Within LDA, ordered TiMnIrGa0.5Al0.5 [P-4m2, tetragonal] is found to have a unit-cell volume (8 atoms) of 103.3 Å³.
Within LDA, CaLaRhNi [Amm2, orthorhombic] is found to have a unit-cell volume (8 atoms) of 166.8 Å³.
Cs3MoF6 [P21/c] was studied in GGA-PBE, where its unit-cell volume equals 466.2 Å³ and its number of atoms in the cell equals 20.
Within r²SCAN+rVV10, γ-InSe [R3m, rhombohedral] is found to have a unit-cell volume (hexagonal axes, Z = 6) of 354.2 Å³.
Within r²SCAN, Ge3N4 [I-43d] is found to have a unit-cell volume of 315.2 Å³ and a number of atoms in the cell of 28.
ScIrRhGa [I-4m2, tetragonal] was studied in r²SCAN+SOC, where its unit-cell volume equals 119.2 Å³, its number of atoms in the cell equals 8 and its volume per atom equals 14.90 Å³.
Within BLYP, MgO [P42/mnm] is found to have a unit-cell volume (8 atoms) of 106.4 Å³.
Cd12Zn3InNTe15 [R3m, rhombohedral] was studied in HSE, where its unit-cell volume (hexagonal axes, 96 atoms) equals 3113 Å³ and its volume per atom equals 32.43 Å³.
Within MACE-MPA-0 (machine-learned potential), In3GaSbAs3 [Pmm2, orthorhombic] is found to have a unit-cell volume of 238.3 Å³ and a number of formula units Z of 1.
CaY2Te2Br4 [C2/m] was studied in r²SCAN+rVV10, where its unit-cell volume (18 atoms) equals 618.1 Å³.
CsRb2Au3Sb2 [R-3m] was studied in PET-OMat-S (machine-learned potential), where its unit-cell volume (hexagonal axes) equals 875.7 Å³, its number of formula units Z equals 3 and its volume per atom equals 36.49 Å³.
Mg5In2 [Ibam, orthorhombic] was studied in r²SCAN+rVV10, where its unit-cell volume (28 atoms) equals 635.0 Å³ and its volume per atom equals 22.68 Å³.